DFT results

Q: What does HSE06 give for chalcopyrite CuGaS2?
A: The κL along the highest-κL direction (BTE, HSE06, 300 K) is 10.15 W/m-K.

Q: What does HSE06 give for Ba2La2Nd2Mg3HfTa2O18 [P21/c, #14] (remark: 4f levels left out)?
A: The theoretical lowest direct bandgap is 5.81 eV.

Task: estimate the r²SCAN result for the Ti-Mo-Ni compound Ti5MoNi4 [P4/mmm, #123].
Answer: Ti 3d PDOS at EF (states/eV/Ti atom) 0.99, Mo 4d PDOS at EF (states/eV/Mo atom) 0.78 and Ni 3d PDOS at EF (states/eV/Ni atom) 0.52

Q: What does HSE06 give for a Sr substitutional on Y (Sr_Y) in glassy Y2O3 (remark: this method missed its lab check; a learned potential made the glass)?
A: The standard deviation of the vertical 0 → -1 trap level above the valence band edge, taken over sites is 0.58 eV.